Calculations on orthorhombic BaAsO2Cl in No. 63 with r2SCAN meta-GGA yield an electron mass (along c) of 0.46 m_e, an electron mass (along a) of 1.5 m_e and an electron mass (along b) of 7.2 m_e.
With HSE06 hybrid DFT, we obtain for a Cu_i center in orthorhombic Cu3PSe2S2 in No. 31 a transition level above valence band (+1/-1) of 1.06 eV and a transition level below conduction band (+1/-1) of 0.51 eV.
With r2SCAN meta-GGA, we obtain for cubic indium metal in No. 213 a mean Bader charge (In) of 0.00 e.
Calculations on NbCrN in P4/nmm with HISS yield a calculated band gap of 0.00 eV.
Calculations on Ba2Au6MgTl5 in Pm with AM05 (remark: doubtful: it includes the strain energy of another functional's geometry) yield a formation energy of -0.30 eV/atom.
With r2SCAN+rVV10, we obtain for trigonal GaGeAsS in No. 156 (temp. 300 K) a median free path (heat carriers) of 85 nm, a median speed (heat carriers) of 2.3 km/s and a median lifetime (heat carriers) of 31 ps.
Calculations on MnZnGa in P63/mmc (double counting: fixed, bands: pbesol, kelvin: 600) with PBEsol+DMFT at 600 K with a fixed double counting yield a magnetic ions' share of the states at the poorer edge of the gap by DMFT, taken as 0 if there is no gap or a wide band sets it of 0.00 % and a mean lasting moment of the Mn atoms by DMFT of 3.11 μB.
With r2SCAN+rVV10, we obtain for tetragonal Ba2BiSb2 in No. 127 a resistivity times mean free path along worst axis of 35.4 ×10⁻¹⁶ Ω m².
With r2SCAN meta-GGA, we obtain for orthorhombic CaPd5As2 in No. 71 a volume of 17.5 Å³/atom.
Calculations on tetragonal CoMnCrO4 in No. 91 with r2SCAN+U yield a formation energy of -1.97 eV/atom.
Calculations on a Zr_Sc center in cubic Y3ScO6 in No. 206 with r2SCAN with HSE06 band edges (remark: further charges may be stable) yield an emission width at 300 K (hole capture at charge 0) of 0.64 eV.
With r2SCAN meta-GGA, we obtain for CeNiAl in P-62m a formation energy of -0.55 eV/atom.